Calculated properties

We ran r²SCAN on AgNi₈In₃ in R3m (+0.5% equibiaxial strain in (10-10)) and found that its c is 23.81 Å, its crystal density is 9.532 g cm⁻³, its average nearest-neighbor distance is 2.531 Å, its shortest bond length from Ni to its first coordination sphere is 2.396 Å, its distance from Ni to its farthest first-shell neighbor is 2.446 Å and its out-of-plane strain ε⊥ for the (10-10) orientation is -0.590 %.
We ran r²SCAN on Ca₂NiAu₃Ga₄ in P-4m2 (+3.6% equibiaxial strain in (100)) and found that its c is 11.23 Å, its crystal density is 8.528 g cm⁻³, its average nearest-neighbor distance is 2.686 Å, its shortest bond length from Ga to its first coordination sphere is 2.474 Å, its distance from Ga to its farthest first-shell neighbor is 2.680 Å and its out-of-plane strain ε⊥ for the (100) orientation is -4.953 %.
When CaMgSe₂ in P4/mmm (-0.5% equibiaxial strain in (100)) is calculated with r²SCAN, the c is 5.708 Å, the crystal density is 3.945 g cm⁻³, the average nearest-neighbor distance is 2.854 Å, the shortest bond length from Ca to its first coordination sphere is 2.854 Å, the distance from Ca to its farthest first-shell neighbor is 2.863 Å and the out-of-plane strain ε⊥ for the (100) orientation is 0.295 %.
We ran GGA-PBEsol on MoCrIr₆ in P4/mmm (-3% uniaxial strain parallel to [100]) and found that its c is 3.863 Å, its crystal density is 19.74 g cm⁻³, its average nearest-neighbor distance is 2.612 Å, its shortest bond length from Mo to its first coordination sphere is 2.619 Å, its distance from Mo to its farthest first-shell neighbor is 2.704 Å and its average lateral strain is 0.662 %.
When BeSe in P4/nmm (+1% uniaxial strain along [100]) is calculated with HSE06+D3, the c is 5.732 Å, the crystal density is 3.892 g cm⁻³, the average nearest-neighbor distance is 2.242 Å, the shortest bond length from Be to its first coordination sphere is 2.242 Å, the distance from Be to its farthest first-shell neighbor is 2.251 Å and the average lateral strain is -0.202 %. Experiment gives unstrained BeSe (sphalerite, F-43m) a density of 4.315 g/cm³.
We ran GGA-PBEsol on LiNbO3-type LiTaO₃ (remark: doubtful) and found that its c is 13.78 Å. As measured, it has a = 5.154, c = 13.781 Å (single crystal, 298 K, congruent composition).
We ran GGA-PBEsol on MoNiCuAl in P4mm (+1% equibiaxial strain in (100)) and found that its c is 6.947 Å, its crystal density is 7.988 g cm⁻³, its average nearest-neighbor distance is 2.526 Å, its shortest bond length from Al to its first coordination sphere is 2.458 Å, its distance from Al to its farthest first-shell neighbor is 2.735 Å and its out-of-plane strain ε⊥ for the (100) orientation is -0.935 %.